Calculated properties

## Rh₂VSn [I4/mmm], double counting: fixed, kelvin: 600
r²SCAN+DMFT at 600 K with a fixed double counting, paramagnetic results
DMFT bandgap E_g in the PM phase: 0.0 eV
largest long-time local moment (z component, paramagnetic DMFT): 1.14 μB

## Co₄NiB [Cmcm], double counting: fixed, bands: pbesol, kelvin: 600
PBEsol+DMFT at 600 K with a fixed double counting, paramagnetic results
DMFT bandgap E_g in the PM phase: 0.0 eV
DMFT mass renormalization: 3.63
Sommerfeld coefficient γ per formula unit from DMFT: 192.6 mJ/(mol K²)
largest long-time local moment (z component, paramagnetic DMFT): 1.24 μB
maximum instantaneous local moment along a single axis (DMFT): 1.75 μB